compound & symmetry & system & functional & remark & lattice thermal conductivity within one 100 nm grain (a) [W/(m K)] & lattice thermal conductivity within one 100 nm grain (b) [W/(m K)] & lattice thermal conductivity within one 100 nm grain (c) [W/(m K)] \\
\hline
In2SnTeO8 & Cmmm & at 600 K & r2SCAN & - & 8.0 & 4.5 & 8.2 \\
NaMnP & P4/nmm & at T = 300 K & r2SCAN & - & 5.3 & 5.3 & 1.9 \\
Sr3RuO6 & R-3 & at T = 300 K & r2SCAN & - & 3.1 & 3.1 & 2.5 \\
stannite Cu2FeSnS4 & - & at T = 300 K & r2SCAN & - & 3.8 & 3.8 & 3.5 \\
CdGaPS & R3m & at T = 300 K & r2SCAN & - & 9.7 & 9.7 & 5.7 \\
RbHoO2 & R-3m & at T = 600 K & r2SCAN & - & 3.9 & 3.9 & 1.8 \\
tetragonal ErPO4 & - & at T = 300 K & r2SCAN & - & 8.0 & 8.0 & 9.8 \\
SrAsO3 & P1 & at T = 300 K & r2SCAN & - & 0.91 & 0.90 & 1.3 \\
Ca2Mg2GeSi & P4mm & at T = 600 K & r2SCAN & - & 2.1 & 2.1 & 1.5 \\
AuSbO4 & Cc & at 300 K & r2SCAN & - & 5.1 & 4.2 & 8.4 \\
Gd3CuSiS7 & P63 & at T = 600 K & r2SCAN & - & 0.88 & 0.88 & 1.1 \\
τ7-Fe2Al3Si3 & - & at T = 300 K & r2SCAN & metallic, and in good metals electrons carry most of the heat; the lattice part leaves out scattering by electrons, so may be too high & 2.0 & 2.0 & 2.1 \\